Formula & Space group & Method & Remark & Result \\
\hline
ErSmFe17 & R3m & DFT (PBE) & - & unit cell volume (hexagonal axes, Z = 3) 768.9 Å³ \\
Zr$_{7}$AlN$_{2}$ & Fm-3m & DFT (PBEsol) & - & unit cell volume 717.3 Å³; number of formula units Z 4 \\
NbSeBr3 & C2/c & r2SCAN+rVV10 & - & unit cell volume (Z = 8) 1144 Å³ \\
TiNbMoAl2 & P-1 & DFT (r2SCAN) & - & unit cell volume (Z = 2) 161.2 Å³ \\
hexagonal ReB$_{2}$ & - & vdW-DF-cx & - & unit cell volume (6 atoms) 54.54 Å³ \\
RhIn2 & Fmmm & DFT (PBEsol) & doubtful: it relaxed to a cell whose proportions differ from the given one's by over 8% & unit cell volume (Z = 8) 498.5 Å³; volume per atom 20.77 Å³ \\
Rb3CuI2 & Immm & r2SCAN+D3(BJ)-ATM & - & unit cell volume 570.0 Å³; number of formula units Z 2 \\
Nb2RhIr & P4/mmm & DFT (r2SCAN) & - & unit cell volume 62.92 Å³; number of formula units Z 1 \\
NaBa$_{2}$Nb$_{3}$O$_{10}$ & Amm2 & DFT (r2SCAN) & - & unit cell volume (32 atoms) 460.2 Å³ \\
LiCuO & Cmme & DFT (PBE) & - & unit cell volume (Z = 4) 152.9 Å³ \\
Ti$_{4}$CrC$_{4}$ & I4/m & DFT (r2SCAN) & - & unit cell volume 197.5 Å³; number of atoms in the cell 18 \\
Ge$_{11}$Si & Cm & SevenNet-0 (machine-learned potential) & - & unit cell volume (24 atoms) 560.6 Å³ \\
C$_{24}$H$_{15}$F$_{6}$O$_{8}$PS$_{8}$ & P-1 & rVV10 & - & unit cell volume 693.4 Å³; number of formula units Z 1 \\
Li$_{2}$AgSc$_{3}$S$_{6}$ & P31m & DFT (r2SCAN) & - & unit cell volume (12 atoms) 240.6 Å³ \\
GaAl$_{4}$AsSb$_{4}$ & R3m & r2SCANh & - & unit cell volume (hexagonal axes) 838.0 Å³; number of formula units Z 3; volume per atom 27.93 Å³ \\
Bi$_{4}$TeSO$_{12}$ & C222 & MACE-MPA-0+D3(BJ) (machine-learned potential) & - & unit cell volume (Z = 2) 508.2 Å³ \\
C2H5N4O3PZn & P21/c & r2SCAN+rVV10 & - & unit cell volume 689.9 Å³; number of formula units Z 4; volume per atom 10.78 Å³ \\
Nb$_{3}$V$_{2}$Ni$_{13}$ & Cmmm & DFT (PBE) & - & unit cell volume 437.4 Å³; number of atoms in the cell 36 \\
diopside (CaMgSi2O6) & C2/c & DFT (r2SCAN) & - & unit cell volume (Z = 4) 439.6 Å³ \\
Sr$_{3}$Cd$_{2}$O$_{5}$ & R-3m & DFT (r2SCAN) & - & unit cell volume (hexagonal axes, Z = 3) 458.4 Å³; volume per atom 15.28 Å³ \\
NaCl-type YS & - & DFT-LDA & - & unit cell volume 159.0 Å³; number of atoms in the cell 8; volume per atom 19.87 Å³ \\
Ba$_{2}$SnNbO$_{6}$ & P4/mmm & SevenNet-l3i5 (machine-learned potential) & - & unit cell volume (Z = 1) 147.8 Å³ \\
Pt$_{2}$Cu$_{2}$Au$_{3}$ & P-1 & DFT (r2SCAN) & - & unit cell volume (Z = 1) 107.2 Å³; volume per atom 15.31 Å³ \\
InAuSb2 & C2/m & MACE-MPA-0 (machine-learned potential) & - & unit cell volume (8 atoms) 208.4 Å³ \\